DFT results

When the (001) surface of RaBa12O6(O2)7 in I4/mmm is calculated with G0W0@r2SCAN, with the vacuum from r2SCAN, the surface ionisation energy by G0W0 at the most stable face is 3.72 eV and the surface electron affinity by G0W0 is 0.08 eV. We ran band alignment in G0W0 (on r2SCAN's bands) on a (101)-oriented surface of K$_3$Ta(O$_2$)$_4$ in I-42m and found that its surface ionisation energy by G0W0 at the most stable face is 6.32 eV and its surface electron affinity by G0W0 at the most stable face is -0.50 eV. We ran band alignment in G0W0 (on r2SCAN's bands) on a (111)-oriented surface of BiScO$_3$ in C2/c and found that its surface ionisation energy by G0W0 at the most stable face is 6.42 eV and its surface electron affinity by G0W0 at the most stable face is 2.24 eV.